SevenNet-0 (machine-learned potential) run on HfSn2GeO8 (space group Cmm2) finished: unit-cell volume (Z = 2) = 285.0 Å³
PET-MAD-S 1.6+D3(BJ) (machine-learned potential) run on W4S7Se (space group P3m1) finished: unit-cell volume = 219.2 Å³, number of formula units Z = 1
rev-vdW-DF2 run on GaAlO3 (space group R3m) finished: unit cell volume (hexagonal axes) = 155.0 Å³, number of formula units Z = 3
DFT (r2SCAN) run on LiCuO2 (space group R-3m) finished: volume of the unit cell (hexagonal axes, Z = 3) = 102.6 Å³, volume per atom = 8.550 Å³
AM05 run on Cd2SnSiO6 (space group R3) finished: cell volume (hexagonal axes, 30 atoms) = 346.6 Å³
RPBE run on hcp Cd (space group P63/mmc) finished: cell volume V (2 atoms) = 48.64 Å³, volume per atom = 24.32 Å³
DFT (r2SCAN) run on Co2ZrPb (space group Fm-3m) finished: cell volume (16 atoms) = 256.0 Å³, volume per atom = 16.00 Å³
hybrid DFT (HSE06) run on ordered Ba0.75Sr0.25O2 (space group Immm) finished: unit cell volume = 382.8 Å³, number of atoms in the cell = 24
PET-OMAD-S (machine-learned potential) run on MgPb3TeSe3 (space group Pm) finished: cell volume V = 223.9 Å³, number of atoms in the cell = 8, volume per atom = 27.99 Å³
DFT (r2SCAN) run on Mg2Ag5Ga (space group Pbam) finished: conventional cell volume (Z = 2) = 276.6 Å³
DFT-PBE run on Ca4Co5AsP4 (space group Cmcm) finished: unit cell volume (Z = 4) = 929.0 Å³, volume per atom = 16.59 Å³
DFT (r2SCAN) run on GaAl4N5 (space group Immm) finished: unit cell volume = 169.4 Å³, number of formula units Z = 2